Simulation summary

La₂Ag₂Al (space group C2/m) was studied in r2SCAN (remark: metallic, and in good metals electrons carry most of the heat), where its B/G equals 4.15, its longitudinal sound velocity equals 3.29 km/s, its speed of sound (transverse waves) equals 1.40 km/s, its Debye sound velocity v_D equals 1.59 km/s, its θ_D equals 159 K and its minimum lattice thermal conductivity κ_min equals 0.38 W/mK. HfTiBi4 (space group I422) was studied in r2SCAN+rVV10 (remark: metallic, and in good metals electrons carry most of the heat), where its B/G equals 2.24, its longitudinal sound velocity equals 3.35 km/s, its speed of sound (transverse waves) equals 1.77 km/s, its Debye sound velocity v_D equals 1.98 km/s, its θ_D equals 202 K and its minimum lattice thermal conductivity κ_min equals 0.45 W/mK.